DFT results

CaAg2 [Imma] (+3% biaxial strain in the (010) plane, other dimensions held) was studied in r²SCAN, where its mean distance to the nearest neighbour equals 2.969 Å, its shortest distance from Ag to its first shell of neighbours equals 2.815 Å and its longest distance from Ag to its first shell of neighbours equals 3.507 Å. Cs₂GeCl₅Br [I4mm, #107] (under uniaxial strain of +1.6% in the [110] direction, other dimensions fixed) was studied in HSE06, where its mean distance to the nearest neighbour equals 2.648 Å, its shortest distance from Br to its first shell of neighbours equals 2.486 Å and its longest distance from Br to its first shell of neighbours equals 2.486 Å. Within r²SCAN, Ta2GaC MAX phase [P63/mmc] (+2.4% uniaxial strain along [1-100], other dimensions held) is found to have a mean distance to the nearest neighbour of 2.342 Å, a shortest distance from Ta to its first shell of neighbours of 2.183 Å and a longest distance from Ta to its first shell of neighbours of 2.203 Å. Within r²SCAN, the (110) facet of Al₄ZnIr₅ [P4/mmm, #123] (8.4 Å thick) is found to have a mean distance to the nearest neighbour of 2.535 Å, a distance between the film's outermost nuclei of 6.625 Å and a shortest distance between two atoms of 2.488 Å. SC16 gallium(III) arsenide (under uniaxial strain of +2% in the [110] direction, other dimensions fixed) was studied in r²SCAN, where its mean distance to the nearest neighbour equals 2.420 Å, its shortest distance from As to its first shell of neighbours equals 2.416 Å and its longest distance from As to its first shell of neighbours equals 2.549 Å. The (101) facet of Cs₂TeI₄ [I4/mmm, #139] (6.4 Å thick) was studied in HSE06, where its mean distance to the nearest neighbour equals 3.240 Å, its distance between the film's outermost nuclei equals 3.361 Å and its shortest distance between two atoms equals 2.975 Å. ScB4N5 [I-4m2] (on the lattice of AlB4N5) was studied in r²SCAN, where its mean distance to the nearest neighbour equals 1.600 Å and its mean distance from the Sc site to its 4 nearest neighbours equals 1.952 Å. Within HSE06, tetragonal calcium titanium oxide [I4/mcm, #140] (under uniaxial strain of -2.25% in the [001] direction, other dimensions fixed) is found to have a mean distance to the nearest neighbour of 2.015 Å, a shortest distance from O to its first shell of neighbours of 1.895 Å and a longest distance from O to its first shell of neighbours of 1.941 Å. Within HSE06, the (100) surface of SrCa4S5 [C2/m] (11.6 Å film) is found to have a mean distance to the nearest neighbour of 2.713 Å, a distance between the film's outermost nuclei of 10.50 Å and a shortest distance between two atoms of 2.614 Å. Within r²SCAN, Ga₃Sr₃Ge₂SbO₁₄ [P321, #150] ((0001) plane strained biaxially by +3%, remaining dimensions unchanged) is found to have a mean distance to the nearest neighbour of 1.911 Å, a shortest distance from Ga to its first shell of neighbours of 1.849 Å and a longest distance from Ga to its first shell of neighbours of 1.889 Å. Within r²SCAN, GaCu₃Mg₄ [P4/mmm, #123] (in the unit cell of Mg₄Au₃Ga) is found to have a mean distance to the nearest neighbour of 2.823 Å and a mean distance from the Cu site to its 8 nearest neighbours of 2.805 Å. ReKBr₆ [R3̄, #148] ((0001) plane strained biaxially by -3%, remaining dimensions unchanged) was studied in r²SCAN, where its mean distance to the nearest neighbour equals 2.575 Å, its shortest distance from Br to its first shell of neighbours equals 2.477 Å and its longest distance from Br to its first shell of neighbours equals 2.477 Å. Within r²SCAN, the (110) facet of Al₃NiMn₂ [P4/mmm, #123] (7.8 Å thick) is found to have a mean distance to the nearest neighbour of 2.527 Å, a distance between the film's outermost nuclei of 6.069 Å and a shortest distance between two atoms of 2.380 Å. Within r²SCAN, the (110) surface of Mo3Cr4 [I4/mmm] (4.2 Å film) is found to have a mean distance to the nearest neighbour of 2.303 Å, a distance between the film's outermost nuclei of 2.041 Å and a shortest distance between two atoms of 2.220 Å. TiZrC₂ [P3̄m1, #164] (in the unit cell of ZrTiN₂) was studied in r²SCAN, where its mean distance to the nearest neighbour equals 2.180 Å and its mean distance from the C site to its 6 nearest neighbours equals 2.214 Å. Within r²SCAN, the (112̄0) facet of NbScN₂ [P6₃/mmc, #194] (7.6 Å thick) is found to have a mean distance to the nearest neighbour of 2.095 Å, a distance between the film's outermost nuclei of 6.145 Å and a shortest distance between two atoms of 1.954 Å. Within PBEsol, In₃Lu [Pm3̄m, #221] (in the unit cell of NpIn₃) is found to have a mean distance to the nearest neighbour of 3.220 Å and a mean distance from the Lu site to its 12 nearest neighbours of 3.220 Å. CoAg4Cu3 [P3m1] (+1.5% biaxial strain in the (10-10) plane, other dimensions held) was studied in r²SCAN, where its mean distance to the nearest neighbour equals 2.696 Å, its shortest distance from Co to its first shell of neighbours equals 2.760 Å and its longest distance from Co to its first shell of neighbours equals 2.791 Å. Within PBEsol, ZnFeSc₄ [P4/mmm, #123] (in the unit cell of Ti₄FeZn) is found to have a mean distance to the nearest neighbour of 2.565 Å and a mean distance from the Sc site to its first shell of neighbours of 2.817 Å. The (110) facet of IrFeTi₂ [P4/mmm, #123] (6.3 Å thick) was studied in PBEsol, where its mean distance to the nearest neighbour equals 2.517 Å, its distance between the film's outermost nuclei equals 4.342 Å and its shortest distance between two atoms equals 2.376 Å. Within r²SCAN, Sn₂GeSiN₄ [I4̄, #82] (in the unit cell of Zn₂GeSiN₄) is found to have a mean distance to the nearest neighbour of 1.795 Å and a mean distance from the Sn site to its 4 nearest neighbours of 2.203 Å. Within rev-vdW-DF2, CaGe₂P₂ [R3̄m, #166] (in the unit cell of SrGe₂P₂) is found to have a mean distance to the nearest neighbour of 2.631 Å and a mean distance from the Ca site to its 6 nearest neighbours of 2.942 Å. hafnium dioxide (HfO₂) [Pmn2₁, #31] (sheared by +3.38% between the [100] and [010] axes) was studied in HSE06, where its mean distance to the nearest neighbour equals 2.068 Å, its shortest distance from Hf to its first shell of neighbours equals 2.056 Å and its longest distance from Hf to its first shell of neighbours equals 2.334 Å. Zr₃CdN [Pmmm, #47] (in the unit cell of MgZr₃N) was studied in r²SCAN, where its mean distance to the nearest neighbour equals 2.439 Å and its mean distance from the Cd site to its 12 nearest neighbours equals 3.267 Å.